| crystal | space group | system | method | result |
|---|---|---|---|---|
| tetragonal Hf4RhIn | #123 | ε_biax = -1.2% in the (001) plane | r2SCAN | electronic DOS in a window of about ±0.2 eV centered on the Fermi energy 0.598 states/eV per atom; elastic strain energy 2.134 meV per atom; avg. in-plane stress (+ = tension) -1.396 GPa |
| monoclinic Sn2TiSe4Te2 | #12 | at 3 GPa | HISS | electronic DOS in a window of about ±0.2 eV centered on the Fermi energy 0.254 states/eV per atom |